Calculated properties

Cs3 Np2 S6 Sc1 (space group C2/m, No. 12); HSE06; calculated minimum vertical gap between the valence and conduction bands: 1.67 eV
BiBr2F (space group Immm); r2SCAN+rVV10; ⟨V_Bader⟩(Bi): 20.6 Å³; ⟨V_Bader⟩(Br): 39.4 Å³; ⟨V_Bader⟩(F): 18.5 Å³
BaCuFeCmO₅ (space group P4mm, No. 99); r2SCAN+U; per-atom curium 6d orbital population (occupied states): 1.2; centroid of the occupied Cm 6d PDOS (VBM set to zero): -3.95 eV; per-atom curium 5f orbital population (occupied states): 7.1; centroid of the occupied Cm 5f PDOS (VBM set to zero): -1.33 eV; oxygen 2p occupation number per atom: 5.1; centre of gravity of the occupied O 2p states with respect to the top of the valence band: -3.18 eV
trigonal lithium hexafluorozirconate; PET-OMAD-S (machine-learned potential); elastic stiffness coefficient c44: 44.74 GPa; ν_VRH: 0.242; isotropic aggregate V_P: 5.404 km/s; aggregate shear-wave velocity V_S: 3.154 km/s; θ_D from elastic constants: 467.7 K
Al4 In1 La5 (space group P4/mmm, No. 123), Tl dopant on an Al site (site 2 of 2), 1 in 16; HSE06; mean density of states in a window of roughly ±0.4 eV centred on E_F: 0.333 states/eV per atom
K2TiRuF6 (space group Fm-3m); OFR2 (remark: doubtful: the gap is so narrow that the bands may be crossed or inverted); calculated band gap: 0.1 eV
Ni2 Sb2 Tb1 (space group P4/nmm, No. 129); r2SCAN; DOS(E_F) (with SOC): 0.39 per eV per atom
Co1 Fe1 Mg30 O32 (space group P4/mmm, No. 123); r2SCAN+U; spacing between the uppermost valence band and the next one of like spin: 1.20 eV; energy spacing ΔE between the α- and β-spin valence-band tops: 0.99 eV
Au5 Cu6 Sb1 (space group Immm, No. 71); r2SCAN; colour parameter L*: 85; CIELAB a* (+ red, − green): 2; b* coordinate in CIELAB colour space: 7; C* (CIELAB color): 7
As4 Ge1 Hg2 Si1 (space group I4̄, No. 82); HSE06; formation enthalpy: -0.1 eV per atom
Al1 Co2 F8 Na1 (space group P2/m, No. 10); r2SCAN+U; EFG tensor eigenvalue V_zz for Na: 1.62 ×10²¹ V/m²; (V_xx − V_yy)/V_zz at the Na site: 0.98; absolute value of the nuclear quadrupole coupling constant of sodium: 4.06 MHz; highest NQR transition frequency for Na: 2.33 MHz; EFG tensor eigenvalue V_zz for Co: 8.36 ×10²¹ V/m²; (V_xx − V_yy)/V_zz at the Co site: 0.91
Cu2 In2 S2 Se3 Zn1 (space group Cm, No. 8); GW (G0W0@HSE06); calculated smallest direct gap: 0.912 eV
NiRhCu6 (space group P4/mmm); r2SCAN; ε″ (interband, 0.5 eV): 78; ε″ (interband, 0.75 eV): 48; ε″ (interband, 1 eV): 37; ε″ (interband, 1.25 eV): 25; ε″ (interband, 1.5 eV): 21; ε″ (interband, 2 eV): 18
CaPd2Ag4 (space group I4/mmm); r2SCAN; ε_1 at 633 nm: -8.5; ε_2 at 633 nm: 12
Cu3 Sb1 Se3 (space group Pnma, No. 62); r2SCAN; B/G: 2.67; longitudinal acoustic velocity: 3.72 km/s; S-wave velocity V_S: 1.86 km/s; mean acoustic wave velocity: 2.09 km/s; θ_Debye: 226 K; minimum lattice contribution to the thermal conductivity: 0.55 W m-1 K-1
Co6 Fe1 (space group R3̄m, No. 166); r2SCAN; shear modulus of elasticity: 106 GPa; tensile modulus: 271 GPa